Q: What does r2SCAN+D3(BJ) give for AsBr6CsLi2 (No. 148)?
A: The volume of the unit cell (hexagonal axes) is 1004 Å³ and the number of atoms in the cell is 30.